1. GaSc2Al2N5 (C2): HSE06 volume of the unit cell 241.9 Å³, number of formula units Z 2, volume per atom 12.09 Å³
2. Rh<sub>2</sub>PtB<sub>2</sub> (Cc): r2SCAN volume of the conventional unit cell (20 atoms) 229.0 Å³, volume per atom 11.45 Å³
3. GaAlBAs<sub>3</sub> (P3m1): PET-MAD-S 1.6 (machine-learned potential) unit cell volume 237.1 Å³, number of formula units Z 2
4. Sr<sub>2</sub>ScAuO<sub>6</sub> (Fm-3m): HSE06 volume of the unit cell (Z = 4) 516.2 Å³
5. BaPdO<sub>3</sub> (C2/m): r2SCAN conventional cell volume 299.1 Å³, number of atoms in the cell 20
6. TiRuCN (P3m1): r2SCAN volume of the unit cell 40.38 Å³, number of atoms in the cell 4
7. AgBiP<sub>2</sub>S<sub>6</sub> (P-1): r2SCANh volume of the conventional unit cell 461.0 Å³, number of atoms in the cell 20, volume per atom 23.05 Å³
8. Fe<sub>5</sub>CoB<sub>2</sub> (I-4m2): r2SCAN unit-cell volume 318.1 Å³, number of atoms in the cell 32, volume per atom 9.940 Å³